Computed values

When PdNi₆ (R3̄) is calculated with PBE, the volume of the unit cell (hexagonal axes) is 243.3 Å³ and the number of formula units Z is 3.

When La₂Co₁₂P₇ (P6̄) is calculated with PBE, the unit cell volume (21 atoms) is 263.3 Å³.

When CaBi (C2/m) is calculated with r2SCAN+rVV10, the volume of the conventional unit cell (Z = 4) is 252.2 Å³.

When NaCa₃Mn₄Sn₄ (P4mm) is calculated with r2SCAN, the unit cell volume is 299.9 Å³ and the number of atoms in the cell is 12.